Within PET-MAD corrected by r²SCAN, by classical dynamics, BaPbO3 [R-3c, No. 167] (element: O, temperature: 1200, vacancies: 2) is found to have a log10 of the O tracer diffusion coefficient (or its upper bound) at 1200 K with 2% O vacancies, from MD with a DFT-corrected potential of -6.59 cm²/s, a log σ_ion (or upper bound) for O from DFT-corrected MLIP MD at T = 1200 K and 2% O-site vacancy concentration of -1.24 S/cm and an Ea for O diffusion (2% O-site vacancies, DFT-corrected MLIP-MD) of 0.57 eV.